Simulation summary

Ag6Se2S in P4_2/mnm by r2SCAN => convex hull distance ΔE_hull 92 meV per atom, cohesion energy 2.84 eV atom⁻¹, volumetric mass density 6.63 g/cc
Y2Cu2GeSi in P-6m2 by r2SCAN (remark: metallic, and in good metals electrons carry most of the heat) => Pugh's ductility index (B/G) 1.62, longitudinal elastic wave velocity (vl) 5.50 km/s, speed of sound (transverse waves) 3.20 km/s, average sound velocity 3.55 km/s, Debye temperature 397 K, minimum phonon thermal conductivity 0.93 W/(m·K)